Computed values

In6ZnSiN8 (space group Pm)
functional: MACE-MPA-0+D3(BJ) (machine-learned potential)
unit cell volume (16 atoms): 234.0 Å³

TiRuPtSn (space group Imm2)
functional: MACE-MPA-0 (machine-learned potential)
unit cell volume: 128.3 Å³
number of atoms in the cell: 8

Be3HgS2Se2 (space group Fmm2)
functional: PET-MAD-S 1.6 (machine-learned potential)
unit cell volume: 583.6 Å³
number of formula units Z: 4
volume per atom: 18.24 Å³

sulvanite (VCu3S4)
functional: r2SCANh
unit cell volume: 156.7 Å³
number of atoms in the cell: 8
volume per atom: 19.59 Å³

HgSb4S8 (space group C2/c)
functional: PBE+D3
unit cell volume (Z = 8): 2412 Å³

MgTi3N2 (space group P63/mmc)
functional: DFT-LDA
unit cell volume: 148.7 Å³
number of atoms in the cell: 12
volume per atom: 12.39 Å³

MoTa8W3 (space group Immm)
functional: DFT (PBEsol)
unit cell volume: 404.3 Å³
number of formula units Z: 2

SiO2 (space group P6222)
functional: MACE-MPA-0 (machine-learned potential)
unit cell volume (Z = 3): 125.9 Å³

Zn4PtPd3 (space group I4/mmm)
functional: r2SCAN meta-GGA
unit cell volume (Z = 2): 223.7 Å³

Ag2Pd4Sr3Ba (space group C2)
functional: DFT (PBEsol)
unit cell volume: 481.9 Å³
number of atoms in the cell: 20
volume per atom: 24.10 Å³

Zn5MgS4Te2 (space group P3m1)
functional: DFT (PBEsol)
unit cell volume: 271.1 Å³
number of atoms in the cell: 12
volume per atom: 22.59 Å³

BiSbSe3 (space group R3m)
functional: PBEsol+D3(BJ)
unit cell volume (hexagonal axes, Z = 3): 384.7 Å³
volume per atom: 25.65 Å³